double perovskite Ca<sub>3</sub>WO<sub>6</sub>, N substituting for O, 4e site at (0.26, 0.73, 0.43), most favorable growth conditions for the defect by r²SCAN with HSE06 band edges → ΔE<sub>f</sub>(q = +3) with the Fermi energy at the VBM -3.29 eV, ΔE<sub>f</sub>(q = +2) with the Fermi energy at the VBM -1.50 eV, ΔE<sub>f</sub>(q = 0) with the Fermi energy at the VBM 2.44 eV, ΔE<sub>f</sub>(q = -1) with the Fermi energy at the VBM 4.34 eV
K2Ge(IO3)6 (R-3), Ba on K's site, in equilibrium with the phases into which the crystal would decompose by r²SCAN with HSE06 band edges (remark: further charges may be stable) → ΔE<sub>f</sub>(q = +1) with the Fermi energy at the VBM -1.51 eV
La<sub>3</sub>MgAlS<sub>7</sub> (P6<sub>3</sub>), La antisite on the Mg site, defect formation energy minimized over growth conditions by r²SCAN with HSE06 band edges (remark: further charges may be stable) → ΔE<sub>f</sub>(q = +1) with the Fermi energy at the VBM -0.36 eV
Si(CN<sub>2</sub>)<sub>2</sub> (Pn-3m), B substituting for Si, in equilibrium with the host's decomposition products by r²SCAN with HSE06 band edges (remark: further charges may be stable; The perfect crystal gains by a distortion that a defect or a carrier set off in another calculation, so it is probably unstable at 0 K, and these numbers are for the undistorted form) → ΔE<sub>f</sub>(q = 0) with the Fermi energy at the VBM 2.37 eV, ΔE<sub>f</sub>(q = -1) with the Fermi energy at the VBM 3.94 eV
Sr<sub>2</sub>InTaO<sub>6</sub> (C2/m), Sr antisite on the In site, defect formation energy minimized over growth conditions by r²SCAN with HSE06 band edges → ΔE<sub>f</sub>(q = +1) with the Fermi energy at the VBM 1.77 eV, ΔE<sub>f</sub>(q = 0) with the Fermi energy at the VBM 2.04 eV, ΔE<sub>f</sub>(q = -1) with the Fermi energy at the VBM 3.14 eV
BiIn<sub>3</sub>S<sub>4</sub> (Cc), Sn substituting for In, under growth conditions most conducive to the defect, on the 4a site at (0.03, 0.39, 0.78) by r²SCAN+rVV10 with HSE06 band edges → ΔE<sub>f</sub>(q = +1) with the Fermi energy at the VBM -0.82 eV, ΔE<sub>f</sub>(q = 0) with the Fermi energy at the VBM 0.37 eV
half-Heusler TaCoSn, Ge substituting for Sn, defect formation energy minimized over growth conditions by r²SCAN with HSE06 band edges → ΔE<sub>f</sub>(q = 0) with the Fermi energy at the VBM 0.24 eV
AgCd<sub>2</sub>AlTe<sub>4</sub> (I-42m), Ag antisite on the Cd site, defect formation energy minimized over growth conditions by r²SCAN+rVV10 with HSE06 band edges → ΔE<sub>f</sub>(q = 0) with the Fermi energy at the VBM 0.82 eV, ΔE<sub>f</sub>(q = -1) with the Fermi energy at the VBM 0.96 eV
rhombohedral GeTe, B substituting for Te, defect formation energy minimized over growth conditions by r²SCAN+rVV10 with HSE06 band edges → ΔE<sub>f</sub>(q = 0) with the Fermi energy at the VBM 3.13 eV, ΔE<sub>f</sub>(q = -1) with the Fermi energy at the VBM 3.13 eV, ΔE<sub>f</sub>(q = -2) with the Fermi energy at the VBM 3.13 eV, ΔE<sub>f</sub>(q = -3) with the Fermi energy at the VBM 3.14 eV
AgBS<sub>2</sub> (R3c), S self-interstitial, defect formation energy minimized over growth conditions by r²SCAN with HSE06 band edges (remark: further charges may be stable) → ΔE<sub>f</sub>(q = 0) with the Fermi energy at the VBM 1.03 eV, ΔE<sub>f</sub>(q = -2) with the Fermi energy at the VBM 3.96 eV
CuP<sub>2</sub>Se (Pbca), Br substituting for Se, defect formation energy minimized over growth conditions by r²SCAN+rVV10 with HSE06 band edges (remark: further charges may be stable) → ΔE<sub>f</sub>(q = -1) with the Fermi energy at the VBM 2.07 eV
Mg2InPN4 (Pmn21), Sn on In's site, in equilibrium with the phases into which the crystal would decompose by r²SCAN with HSE06 band edges (remark: further charges may be stable) → ΔE<sub>f</sub>(q = +1) with the Fermi energy at the VBM -1.24 eV, ΔE<sub>f</sub>(q = -1) with the Fermi energy at the VBM 4.79 eV
SrZrF<sub>6</sub> (Cmme), Sr self-interstitial, defect formation energy minimized over growth conditions by r²SCAN with HSE06 band edges (remark: further charges may be stable) → ΔE<sub>f</sub>(q = +2) with the Fermi energy at the VBM -9.09 eV, ΔE<sub>f</sub>(q = +1) with the Fermi energy at the VBM -2.19 eV, ΔE<sub>f</sub>(q = 0) with the Fermi energy at the VBM 5.62 eV
SbSiTe3 (R-3, No. 148), missing Te atom, growth conditions most conducive to defect formation by r²SCAN+rVV10 with HSE06 band edges → ΔE<sub>f</sub>(q = -4) with the Fermi energy at the VBM 2.94 eV
Ba<sub>4</sub>Zr<sub>3</sub>O<sub>10</sub> (I4/mmm), interstitial H, defect formation energy minimized over growth conditions by r²SCAN with HSE06 band edges → ΔE<sub>f</sub>(q = +1) with the Fermi energy at the VBM -1.73 eV, ΔE<sub>f</sub>(q = -1) with the Fermi energy at the VBM 4.81 eV
BiSbS3 (Pnma), Bi vacancy, in the growth that favours it most by r²SCAN+rVV10 with HSE06 band edges → ΔE<sub>f</sub>(q = +3) with the Fermi energy at the VBM -0.34 eV, ΔE<sub>f</sub>(q = +2) with the Fermi energy at the VBM 0.28 eV, ΔE<sub>f</sub>(q = +1) with the Fermi energy at the VBM 0.42 eV, ΔE<sub>f</sub>(q = 0) with the Fermi energy at the VBM 1.70 eV, ΔE<sub>f</sub>(q = -1) with the Fermi energy at the VBM 2.26 eV, ΔE<sub>f</sub>(q = -2) with the Fermi energy at the VBM 3.63 eV
CsAgHfTe3 (P21/m), interstitial Te, in the growth that favours it most by r²SCAN+rVV10 with HSE06 band edges (remark: further charges may be stable) → ΔE<sub>f</sub>(q = 0) with the Fermi energy at the VBM 0.98 eV, ΔE<sub>f</sub>(q = -1) with the Fermi energy at the VBM 1.88 eV, ΔE<sub>f</sub>(q = -2) with the Fermi energy at the VBM 3.42 eV
SrCuAs (P6<sub>3</sub>/mmc), As self-interstitial, defect formation energy minimized over growth conditions by r²SCAN with HSE06 band edges (remark: further charges may be stable) → ΔE<sub>f</sub>(q = 0) with the Fermi energy at the VBM 1.79 eV, ΔE<sub>f</sub>(q = -1) with the Fermi energy at the VBM 1.79 eV, ΔE<sub>f</sub>(q = -2) with the Fermi energy at the VBM 2.54 eV, ΔE<sub>f</sub>(q = -3) with the Fermi energy at the VBM 3.41 eV
BaHgSe<sub>2</sub> (Pmc2<sub>1</sub>), Ba vacancy, under growth conditions most conducive to the defect, on the 2a site at (0, 0.39, 0.32) by r²SCAN+rVV10 with HSE06 band edges → ΔE<sub>f</sub>(q = +2) with the Fermi energy at the VBM 1.17 eV, ΔE<sub>f</sub>(q = +1) with the Fermi energy at the VBM 1.92 eV, ΔE<sub>f</sub>(q = 0) with the Fermi energy at the VBM 2.29 eV, ΔE<sub>f</sub>(q = -2) with the Fermi energy at the VBM 3.04 eV
LiNbO3-type ZnSnO<sub>3</sub> (R3c), N substituting for O, defect formation energy minimized over growth conditions by r²SCAN with HSE06 band edges → ΔE<sub>f</sub>(q = 0) with the Fermi energy at the VBM 2.78 eV, ΔE<sub>f</sub>(q = -1) with the Fermi energy at the VBM 5.07 eV
Sr<sub>3</sub>GeO<sub>5</sub> (P4/ncc), La substituting for Sr, 4c site at fractional coordinates (0.25, 0.25, 0.01), growth optimized for forming this defect by r²SCAN with HSE06 band edges → ΔE<sub>f</sub>(q = +1) with the Fermi energy at the VBM -2.53 eV, ΔE<sub>f</sub>(q = -1) with the Fermi energy at the VBM 5.55 eV
Li<sub>8</sub>Nb<sub>2</sub>O<sub>9</sub> (P-1), Li vacancy, Wyckoff 2i, x = 0.45, y = 0.12, z = 0.26, growth conditions giving the defect its lowest formation energy by r²SCAN with HSE06 band edges → ΔE<sub>f</sub>(q = +2) with the Fermi energy at the VBM 0.44 eV, ΔE<sub>f</sub>(q = 0) with the Fermi energy at the VBM 1.87 eV, ΔE<sub>f</sub>(q = -1) with the Fermi energy at the VBM 3.33 eV
Zn<sub>3</sub>BeSe<sub>4</sub> (I-42m), vanadium substituting for Zn, Wyckoff 4d, x = 0, y = 0.5, z = 0.25, most favourable chemical potentials for this defect by r²SCAN with HSE06 band edges → ΔE<sub>f</sub>(q = -3) with the Fermi energy at the VBM 11.16 eV
In8As7P (F-43m), interstitial As, in the growth that favours it most by r²SCAN+rVV10 with HSE06 band edges → ΔE<sub>f</sub>(q = +3) with the Fermi energy at the VBM 2.13 eV, ΔE<sub>f</sub>(q = +2) with the Fermi energy at the VBM 2.12 eV, ΔE<sub>f</sub>(q = +1) with the Fermi energy at the VBM 2.25 eV, ΔE<sub>f</sub>(q = 0) with the Fermi energy at the VBM 2.66 eV, ΔE<sub>f</sub>(q = -1) with the Fermi energy at the VBM 3.60 eV